DFT results

LiTa3O8 in C2/c
functional: r2SCAN meta-GGA
total spin moment per formula unit: 0.00 μB

CdCl2-type nickel iodide in R-3m
functional: BLYP
remark: it relaxed far from the starting structure
total spin moment: 2.00 μB per formula unit

Co5Pt4Ni in P3m1
functional: GGA-PBEsol
remark: doubtful; another spin order may be lower
total spin moment per formula unit: 10.95 μB

CaMgSi2P4 in I-4
functional: r²SCAN+rVV10
total spin moment: 0.00 μB/formula unit

tetragonal KBaCu2Te4 in I4mm
functional: r²SCAN+rVV10
total spin moment per formula unit: 0.00 μB

orthorhombic Fe5Ni3 in Cmmm
functional: DFT-LDA
remark: doubtful
magnetic moment: 8.29 μB per formula unit

tetragonal ZrRuN in P4/nmm
functional: r2SCAN meta-GGA
remark: another spin order may be lower
magnetic moment per formula unit: 0.59 μB

rhombohedral Rb2MoWBr12 in R-3m
functional: DFT-LDA
remark: another spin order may be lower
magnetic moment: 2.00 μB per formula unit

hexagonal FeCo4 in P6_3/mmc
functional: r2SCAN meta-GGA
total spin moment per formula unit: 10.03 μB

PdPtTl2 in Cmcm
functional: r2SCAN meta-GGA
net magnetic moment: 0.00 μB per formula unit

tetragonal LaNi2 in I4/mmm
functional: GGA-PBE
magnetic moment: 0.00 μB per formula unit

monoclinic MnCr2VO8 in C2/m
functional: r2SCAN meta-GGA
remark: another spin order may be lower
net magnetic moment: 8.00 μB per formula unit

cubic IrSn2 in Fm-3m
functional: r2SCAN meta-GGA
magnetic moment: 0.00 μB per formula unit

orthorhombic PtCuF4 in Immm
functional: r2SCAN meta-GGA
remark: another spin order may be lower
net magnetic moment: 0.64 μB per formula unit

monoclinic AgCuBeSiTe4 in P2
functional: HSE06+D3
total spin moment: 0.00 μB per formula unit

SrNiIrO6 in P312
functional: r²SCAN+U
net moment per formula unit: 0.00 μB

tetragonal Cu2BeGeS4 in I-4
functional: r2SCAN meta-GGA
total magnetic moment: 0.00 μB/formula unit

rhombohedral Sc6WO12 in R-3
functional: r2SCAN meta-GGA
magnetic moment: 0.00 μB/formula unit

rhombohedral MnTcCl6 in R3
functional: r²SCAN+rVV10
remark: the magnetic order is undecided
total spin moment: 2.0 μB/formula unit

LiGaP2S6 in P312
functional: optB86b-vdW
total moment μ_tot: 0.00 μB per formula unit

Ti2SnO4 in Pmma
functional: r²SCAN+U+rVV10
remark: the magnetic order is undecided
net moment: 0.1 μB/formula unit

NiCu in Pmma
functional: r2SCAN meta-GGA
net magnetic moment: 0.00 μB/formula unit

rhombohedral KSc(CO3)2 in R-3
functional: r²SCAN+rVV10
net moment per formula unit: 0.00 μB

Ti2Au3 in C2/m
functional: HSEsol
remark: another spin order may be lower
magnetic moment: 2.62 μB per formula unit